First-principles data

crystal & symmetry & case & theory & remark & result \\
\hline
rhombohedral GaBaF6 & R-3m & - & r²SCAN & - & density of states at the Fermi level 0.57 per eV per atom \\
hexagonal Bi2MnTi6 & P-62m & - & r²SCAN & - & plasma frequency 1.76 eV; root mean square (RMS) electron velocity on the Fermi surface 1.92 ×10⁵ m/s; resistivity–mean free path product (ρλ) 32.4 ×10⁻¹⁶ Ω m²; min. plasma freq. 0.84 eV; largest principal value of ωp 2.80 eV; product of bulk resistivity and mean free path (ρ0λ) along the optimal axis 13.1 ×10⁻¹⁶ Ω m² \\
AgZnAsO4 & I-4 & O vacancy, in equilibrium with the phases into which the crystal would decompose & r2SCAN with HSE06 band edges & further charges may be stable & formation energy with the Fermi level at midgap 1.50 eV \\
monoclinic Be2Br3Cl & Cm & - & r2SCAN+rVV10 & - & average volume per atom 25.3 Å³/atom \\
tetragonal Ga4Ir5W & P4/mmm & - & r²SCAN & - & EFG Vzz (W) 7.45 ×10²¹ V/m²; EFG asymmetry parameter η at the W site 0.00 \\
tetragonal ZnFe4 & I4/m & - & r²SCAN & - & CIELAB lightness L* 78; CIELAB a* 2; b* coordinate in CIELAB colour space 3; CIELAB chroma C* 3 \\
a-Te0.61Si0.39 & - & - & r2SCAN+rVV10 & a learned potential made the glass; this method failed its lab check; its conductivities tend to be low & AF thermal conductivity at 100 K 0.115 W m-1 K-1; AF thermal conductivity at 150 K 0.123 W m-1 K-1; AF thermal conductivity at 200 K 0.128 W m-1 K-1; AF thermal conductivity at 250 K 0.130 W m-1 K-1; AF thermal conductivity at 400 K 0.134 W m-1 K-1; AF thermal conductivity at 500 K 0.135 W m-1 K-1 \\
rhombohedral PbRb2P2S6 & R-3m & - & r²SCAN & - & r²SCAN bandgap excluding SOC 0.82 eV \\
tetragonal GaCu2LaSi & P4/nmm & - & r²SCAN & - & plasma frequency 5.07 eV; root mean square (RMS) electron velocity on the Fermi surface 6.60 ×10⁵ m/s; resistivity–mean free path product (ρλ) 13.8 ×10⁻¹⁶ Ω m²; min. plasma freq. 4.45 eV; largest principal value of ωp 5.35 eV; product of bulk resistivity and mean free path (ρ0λ) along the optimal axis 12.4 ×10⁻¹⁶ Ω m² \\
monoclinic Cd2Si2As3P & C2 & conduction-band electrons & HSE06 with spin–orbit coupling & - & thermopower at 300 K for a doping level of 1e+18 cm⁻³ -292 μV K⁻¹; thermopower at 300 K for a doping level of 1e+19 cm⁻³ -145 μV K⁻¹; thermopower at 300 K for a doping level of 1e+20 cm⁻³ -76 μV K⁻¹; thermopower at 300 K for a doping level of 1e+21 cm⁻³ -44 μV K⁻¹ \\
rhombohedral ScKSeS & R3m & - & r²SCAN & - & vib. free energy (50 K) 31 meV atom⁻¹; vib. free energy (100 K) 28 meV atom⁻¹; vib. free energy (200 K) 10 meV atom⁻¹; vib. free energy (298 K) -19 meV atom⁻¹; vib. free energy (600 K) -150 meV atom⁻¹; vib. free energy (1000 K) -383 meV atom⁻¹ \\
tetragonal Bi2Sr3Br2 & P4/nmm & - & r2SCAN+rVV10 & - & minimum principal-axis plasma energy ħω_p,min 0.10 eV; second-largest principal plasma energy ħω_p as a fraction of the largest 1; solar absorptance αs (flat surface) 60 %; daylight transmittance at a film thickness of 200 nm 1 %; localised surface plasmon Q factor (−ε1/ε2) for 555 nm light 0.00; optical reflectivity at a wavelength of 555 nm 23 % \\
tetragonal SnAg2Pd5 & I4/mmm & - & r²SCAN & - & 4d-projected electron count per Pd site in the occupied bands 9.4; Pd 4d-band center vs. EF (occupied states) -2.48 eV; 4d-projected electron count per Ag site in the occupied bands 9.8; Ag 4d-band center vs. EF (occupied states) -4.28 eV; 5s-projected electron count per Sn site in the occupied bands 1.4; Sn 5s-band center vs. EF (occupied states) -7.83 eV \\
monoclinic MnH2Cl6 & C2/c & - & r2SCAN+U+rVV10 & - & nearest-neighbour H–Cl distance 1.30 Å; nearest-neighbour Mn–Cl distance 2.18 Å \\
monoclinic ZnBa2Si2O7(010) & C2/c & outermost layer 2 Ba, subsurface 2 O, from the bulk band edges & r²SCAN & - & E_vac − E_CBM -0.86 eV \\
LaRh2Pt & R-3m & - & r²SCAN & - & compression modulus 165 GPa \\